At the r2SCAN meta-GGA level, NbCr$_{2}$B$_{4}$ (Immm, No. 71) shows a unit cell volume (14 atoms) of 126.0 Å³.
According to GGA-PBE, CoNiPCl (P3m1, No. 156) has a unit cell volume (Z = 1) of 63.41 Å³.
According to r2SCAN meta-GGA, U$_{3}$NiRu$_{2}$Al$_{3}$ (P$\bar{6}$2m, No. 189) has a unit cell volume (9 atoms) of 163.3 Å³.
At the r2SCAN meta-GGA level, Bi2WO6 (Cmce) shows a unit cell volume of 487.7 Å³ and a number of atoms in the cell of 36.
According to MACE-MPA-0 (machine-learned potential), GeNiSi (F-43m) has a unit cell volume (12 atoms) of 177.9 Å³.
According to r2SCAN+rVV10, AgHgCl$_{4}$ (P2$_{1}$/c, No. 14) has a unit cell volume of 299.6 Å³, a number of atoms in the cell of 12 and a volume per atom of 24.97 Å³.
According to PET-MAD-S 1.6 (machine-learned potential), zincblende BP has a unit cell volume (Z = 4) of 93.62 Å³.
At the PBE0 level, rocksalt SrS (Fm$\bar{3}$m, No. 225) shows a unit cell volume (8 atoms) of 219.7 Å³ and a volume per atom of 27.46 Å³.
At the r2SCAN meta-GGA level, HfCo$_{4}$Ru (F$\bar{4}$3m, No. 216) shows a unit cell volume (Z = 4) of 306.7 Å³.
According to GGA-PBE, MoSiC$_{2}$ (P$\bar{4}$m2, No. 115) has a unit cell volume of 47.65 Å³ and a number of atoms in the cell of 4.
According to SevenNet-l3i5 (machine-learned potential), Sn$_{6}$SSe$_{5}$ (P2/m, No. 10) has a unit cell volume of 327.7 Å³, a number of atoms in the cell of 12 and a volume per atom of 27.31 Å³.
At the GGA-PBEsol level, Co$_{4}$CuAl$_{3}$ (P4mm, No. 99) shows a unit cell volume of 94.28 Å³ and a number of formula units Z of 1.
At the GGA-PBEsol level, zinc-blende SnC (F-43m) shows a unit cell volume (Z = 4) of 127.7 Å³ and a volume per atom of 15.96 Å³.
According to GGA-PBEsol, InRh2Si (P4/mmm) has a unit cell volume (4 atoms) of 57.81 Å³.
According to GGA-PBEsol, Ba$_{2}$Zn$_{2}$O$_{2}$SeTe (P3m1, No. 156) has a unit cell volume of 189.4 Å³ and a number of atoms in the cell of 8.
According to PET-OMAD-S (machine-learned potential), CuSnSb$_{2}$ (I$\bar{4}$2d, No. 122) has a unit cell volume of 463.3 Å³ and a number of atoms in the cell of 16.